Compound  Space group  Method  B_0 [GPa]
Pt9Cu3B5  P-62m  r²SCAN  248